## MgIr<sub>2</sub>Al (space group P4/mmm)
r²SCAN results
unit cell volume: 56.04 Å³
number of formula units Z: 1

## ordered GaP<sub>0.2</sub>As<sub>0.6</sub>Sb<sub>0.2</sub> (space group R3m)
HSE12s results
conventional cell volume (hexagonal axes, 30 atoms): 704.8 Å³

## MnPt (space group Pmma)
r²SCAN results
volume of the unit cell: 60.24 Å³
number of formula units Z: 2

## CrBeB<sub>4</sub> (space group F-43m)
GGA-PBE results
unit cell volume (Z = 4): 158.6 Å³
volume per atom: 6.610 Å³

## BeMnF<sub>4</sub> (space group Pnma)
r2SCAN+U results
volume of the conventional unit cell: 292.8 Å³
number of formula units Z: 4

## C<sub>14</sub>S<sub>4</sub>F<sub>8</sub> (space group P2<sub>1</sub>/c)
r2SCAN+rVV10 results
volume of the unit cell: 692.1 Å³
number of atoms in the cell: 52
volume per atom: 13.31 Å³

## AgGa2S3Br (space group Cm)
GGA-PBEsol results
conventional cell volume: 323.6 Å³
number of formula units Z: 2
volume per atom: 23.11 Å³

## ordered Zr<sub>0.5</sub>Hf<sub>0.5</sub>Si<sub>0.5</sub>Ge<sub>0.5</sub> (space group Pmm2)
PET-OMat-S (machine-learned potential) results
volume of the unit cell (8 atoms): 148.7 Å³

## MgHfAs<sub>2</sub> (space group Pnnm)
r²SCAN results
cell volume V: 165.0 Å³
number of formula units Z: 2

## Sc4InN5 (space group C2/m)
GGA-PBEsol results
volume of the unit cell: 229.5 Å³
number of formula units Z: 2

## Pb3S2Te (space group C2/c)
PET-OMat-S (machine-learned potential) results
conventional cell volume: 716.3 Å³
number of atoms in the cell: 24

## WMoTe<sub>4</sub> (space group Pmma)
rVV10 results
conventional cell volume: 319.4 Å³
number of formula units Z: 2

## Cu<sub>2</sub>ZnO<sub>4</sub> (space group I4<sub>1</sub>/amd)
r²SCAN results
unit cell volume (28 atoms): 305.8 Å³

## Mg<sub>2</sub>Si (space group Fm-3m)
GGA-PBEsol results
volume of the unit cell (Z = 4): 252.5 Å³

## rocksalt PbS
PET-OMATPES (a learned potential that was trained on r2SCAN), at its own relaxed structure and not DFT's results
volume of the unit cell (8 atoms): 213.4 Å³

## PtSeTe (space group P3m1)
GGA-PBE results
volume of the unit cell (3 atoms): 70.61 Å³

## BeCu<sub>2</sub>GeSe<sub>3</sub>S (space group Cm)
GGA-PBEsol results
cell volume (Z = 2): 305.8 Å³
volume per atom: 19.11 Å³

## Zr6PtBiSb (space group P-6)
LAK results
unit cell volume: 209.6 Å³
number of atoms in the cell: 9
volume per atom: 23.29 Å³

## ScIr<sub>2</sub>Ga (space group Fm-3m)
SCAN+rVV10 results
volume of the conventional unit cell (Z = 4): 233.0 Å³
volume per atom: 14.57 Å³

## CaMgNi<sub>2</sub>In<sub>4</sub> (space group Amm2)
r²SCAN results
unit cell volume: 322.7 Å³
number of atoms in the cell: 16

## Ga3AlP4 (space group Pmm2)
PET-MAD-S 1.6 (machine-learned potential) results
unit cell volume: 162.5 Å³
number of atoms in the cell: 8

## NiCu<sub>8</sub>Ga<sub>6</sub> (space group R-3)
r²SCAN results
cell volume V (hexagonal axes): 615.0 Å³
number of formula units Z: 3

## SrCa(O2)(OH)2 (space group P-1)
r²SCAN results
cell volume: 200.5 Å³
number of formula units Z: 2

## Mo<sub>6</sub>CoIr (space group Pm-3)
GGA-PBE results
cell volume (8 atoms): 120.8 Å³

## Pt7Pd2 (space group P-31m)
r²SCAN results
conventional cell volume (9 atoms): 137.0 Å³

## LaSnGe (space group Cmcm)
r²SCAN results
unit cell volume: 330.5 Å³
number of formula units Z: 4

## IrCo2AlGa2 (space group I4mm)
HSE03 results
remark: doubtful
volume of the unit cell: 305.1 Å³
number of formula units Z: 4
volume per atom: 12.71 Å³

## TaPd<sub>2</sub>In (space group P4/mmm)
r²SCAN results
volume of the unit cell (4 atoms): 69.23 Å³
volume per atom: 17.31 Å³

## AuGaS<sub>2</sub> (space group I-42d)
MACE-MPA-0 (machine-learned potential) results
unit cell volume (16 atoms): 348.8 Å³
volume per atom: 21.80 Å³

## CoCu<sub>2</sub>Au<sub>3</sub>In<sub>6</sub> (space group P2/m)
PET-OMat-S (machine-learned potential) results
unit cell volume (Z = 1): 253.4 Å³

## Mg<sub>2</sub>Ga<sub>2</sub>O<sub>3</sub> (space group Pm)
r²SCAN results
unit cell volume: 795.9 Å³
number of atoms in the cell: 70

## LiH<sub>4</sub>WNS<sub>4</sub> (space group I-4)
LDA results
unit cell volume: 339.6 Å³
number of formula units Z: 2